Simulation summary

EuCuCmTe3 (space group Cmcm) / r²SCAN+rVV10 / net magnetic moment 7 μB per formula unit / magnetisation μ_0M 0.46 T
Cm2O2S (space group P-3m1) / r2SCAN / net magnetic moment 0.00 μB per formula unit